Q: What does r2SCAN give for LaZn2Ga2 (P4/nmm)?
A: The formation energy relative to the convex hull is 17 meV atom⁻¹, the E_coh is 3.08 eV/atom, the N(E_F) is 0.29 per eV per atom, the Sommerfeld constant without mass enhancement is 3.35 mJ/(mol K²) and the crystal density is 6.97 g cm⁻³.

Q: What does r2SCAN give for K₂Pu₂O₇ (No. 15)?
A: The phonon contribution to the entropy (T = 50 K) is 32 J/(mol K), the phonon contribution to the entropy (T = 100 K) is 95 J/(mol K), the phonon contribution to the entropy (T = 200 K) is 206 J/(mol K), the phonon contribution to the entropy (T = 298 K) is 290 J/(mol K), the phonon contribution to the entropy (T = 600 K) is 464 J/(mol K) and the phonon contribution to the entropy (T = 1000 K) is 600 J/(mol K).

Q: What does PET-OMAD-S (machine-learned potential) give for LaYSe₂ (No. 123)?
A: The directionally averaged linear coefficient of thermal expansion (CTE) at 300 K is 15.56 10⁻⁶/K, the Grüneisen γ(300 K) is 2.310, the heat capacity C_p at 300 K is 99.36 J/(mol K) and the entropy (298.15 K) is 156.88 J/(mol K).

Q: What does r2SCAN give for Ta₂Ni₃Pt₂ (No. 12)?
A: The formation energy relative to the convex hull is 23 meV atom⁻¹, the E_coh is 6.43 eV/atom, the N(E_F) is 0.45 per eV per atom, the Sommerfeld constant without mass enhancement is 7.35 mJ/(mol K²), the crystal density is 15.95 g cm⁻³ and the heat of formation with spin-orbit effects included is -0.538 eV/atom.

Task: estimate the r2SCAN result for Y₄NBr₂Cl₃ (No. 12).
Answer: formation energy relative to the convex hull 54 meV atom⁻¹, E_coh 4.81 eV/atom, N(E_F) 0.06 per eV per atom, Sommerfeld constant without mass enhancement 1.4 mJ/(mol K²) and crystal density 4.44 g cm⁻³

Task: estimate the r2SCAN result for La₇Sc (No. 225).
Answer: formation energy relative to the convex hull 28 meV atom⁻¹, E_coh 3.91 eV/atom, N(E_F) 1.38 per eV per atom, Sommerfeld constant without mass enhancement 26.08 mJ/(mol K²) and crystal density 6.00 g cm⁻³

Q: What does r2SCAN give for LaPd₆Bi (No. 123)?
A: The formation energy relative to the convex hull is 38 meV atom⁻¹, the E_coh is 4.36 eV/atom, the N(E_F) is 0.31 per eV per atom, the Sommerfeld constant without mass enhancement is 5.92 mJ/(mol K²), the crystal density is 11.44 g cm⁻³ and the heat of formation with spin-orbit effects included is -0.481 eV/atom.

Task: estimate the r2SCAN result for Mg₂Pd₅Si (No. 55).
Answer: formation energy relative to the convex hull 0.0 meV atom⁻¹, E_coh 4.29 eV/atom, N(E_F) 0.21 per eV per atom, Sommerfeld constant without mass enhancement 3.92 mJ/(mol K²) and crystal density 8.65 g cm⁻³

Task: estimate the r2SCAN result for ScCrRh₂ (No. 123).
Answer: formation energy relative to the convex hull 25 meV atom⁻¹, E_coh 5.19 eV/atom, N(E_F) 0.65 per eV per atom, Sommerfeld constant without mass enhancement 6.12 mJ/(mol K²) and crystal density 8.28 g cm⁻³

Task: estimate the r2SCAN result for PdSn₂ with 8 of 16 Sn atoms replaced by Pb (remark: it fails the test of stability).
Answer: relative volume of formation -5.57 %, enthalpy of formation from the elements -0.321 eV/atom and signed distance to the convex hull of competing phases (negative if stable) 0.062 eV/atom

Task: estimate the r2SCAN result for Au₈Al₃ with 6 of 32 Au atoms replaced by Ni (remark: it fails the test of stability).
Answer: relative volume of formation -2.53 %, enthalpy of formation from the elements -0.2778 eV/atom and signed distance to the convex hull of competing phases (negative if stable) 0.0515 eV/atom

Q: What does r2SCAN+rVV10 give for amorphous Sb35Ge25Se40 (remark: a learned potential made the glass)?
A: The vibrational entropy at 300 K is 5.16 k_B per atom and the phonon zero-point energy is 23.9 meV atom⁻¹.

Q: What does PBEsol+DMFT give for BaRu₂O₈ (No. 12)?
A: The electronic specific heat coefficient is 40.40 mJ/(mol K²).

Q: What does PBEsol+DMFT give for RuSF (No. 156)?
A: The electronic specific heat coefficient is 10.950 mJ/(mol K²).

Task: estimate the r2SCAN result for Ti₃Ta₂Rh (No. 65).
Answer: formation energy relative to the convex hull 95 meV atom⁻¹, E_coh 6.14 eV/atom, N(E_F) 1.08 per eV per atom, Sommerfeld constant without mass enhancement 15.24 mJ/(mol K²), crystal density 10.28 g cm⁻³ and heat of formation with spin-orbit effects included -0.247 eV/atom

Q: What does r2SCAN give for Cs₂HfGe₃O₉ (No. 176)?
A: The phonon contribution to the entropy (T = 50 K) is 50 J/(mol K), the phonon contribution to the entropy (T = 100 K) is 130 J/(mol K), the phonon contribution to the entropy (T = 200 K) is 268 J/(mol K), the phonon contribution to the entropy (T = 298 K) is 374 J/(mol K), the phonon contribution to the entropy (T = 600 K) is 597 J/(mol K) and the phonon contribution to the entropy (T = 1000 K) is 777 J/(mol K).